Within r²SCAN+U+rVV10, TlMnInCl₄ (P2₁/m) is found to have a hole mass (at 4° from c) of 1.2 m_e, a hole mass (along b) of 2.5 m_e and a hole mass (at 4° from the normal to the bc plane) of 7.3 m_e.

Within r²SCAN+rVV10, the Immm K₂PtS₂ (001)/I4₁/amd TiO₂ (101) interface is found to have a work of separation of 0.48 J/m², a shortest distance across of 2.63 Å and an interface dipole of -2.83 eV.

Within r²SCAN+rVV10 with HSE06 band edges, Li on Sr's site in Sr3ScP3 (P21/c) (site 4e at 0.31 0.74 0.79) is found to have a unpaired electrons (charge +3) of 0.00, a unpaired electrons (charge 0) of 1 and a unpaired electrons (charge -1) of 0.00.

CuSeS (P2₁3) was studied in r²SCAN+rVV10, where its bulk modulus equals 84 GPa.

Sr₂ZnSbN (P2₁/m) (for T = 600 K) was studied in r²SCAN+rVV10, where its lattice thermal conductivity within one 100 nm grain (a) equals 1.2 W/(m K), its lattice thermal conductivity within one 100 nm grain (b) equals 1.8 W/(m K) and its lattice thermal conductivity within one 100 nm grain (c) equals 0.83 W/(m K).

Ba₃YIrO₆ (R3̄c) was studied in r²SCAN, where its energy above hull equals 0.0 meV/atom, its cohesive energy equals 5.83 eV/atom, its density equals 7.37 g/cm³ and its formation energy with spin-orbit coupling equals -2.711 eV/atom.

Within optB88-vdW, a (0001)-oriented Rh₂Pd₃ surface (R3̄m) (thickness t = 11.1 Å) is found to have a density of states within about 0.2 eV of the Fermi level of 2.378 states/eV per atom.

strontium gallium tantalate (I4/m) was studied in r²SCAN, where its gap slope with pressure equals 17.5 meV/GPa, its calculated gap slope with log volume equals -3.15 eV, its calculated least direct gap slope with log volume equals -3.15 eV and its hydrostatic bulk modulus equals 180 GPa.